| Crystal | Space group | Theory | Result |
|---|---|---|---|
| ordered AgAl$_{0.5}$Ga$_{0.5}$S$_{2}$ | I$\bar{4}$ | r²SCAN | cell volume V 341.1 Å³; number of atoms in the cell 16 |
| Ti$_{4}$AlGeN$_{2}$ | P$\bar{6}$m2 | r²SCAN | volume of the unit cell 103.1 Å³; number of formula units Z 1; volume per atom 12.88 Å³ |
| TaWS$_{3}$Se | P3m1 | LDA | volume of the conventional unit cell (6 atoms) 109.3 Å³ |
| MoRh | P4/mmm | optPBE-vdW | cell volume (Z = 1) 29.72 Å³ |
| RbLa2CuSe4 | Cmcm | r²SCAN+rVV10 | volume of the unit cell 928.6 Å³; number of formula units Z 4 |
| Mg$_{2}$Co$_{5}$NiC$_{2}$ | P4/mmm | r²SCAN | unit-cell volume (10 atoms) 106.8 Å³ |
| NaLa2Se3 | P-3m1 | r²SCAN+rVV10 | cell volume (Z = 1) 167.7 Å³ |
| Ga$_{2}$InN$_{3}$ | P3m1 | GGA-PBEsol | unit cell volume 76.22 Å³; number of formula units Z 1 |
| Ni$_{4}$InSn$_{7}$ | Amm2 | r²SCAN | conventional cell volume 447.0 Å³; number of formula units Z 2 |
| CdSiO3 | P21/c | MS2 | unit-cell volume 762.0 Å³; number of formula units Z 12 |
| Na2LiSc3S6 | P2/m | RPBE | volume of the unit cell (12 atoms) 231.2 Å³ |
| LiCd$_{3}$ | P6$_{3}$/mmc | revPBE | volume of the unit cell 161.2 Å³; number of formula units Z 2 |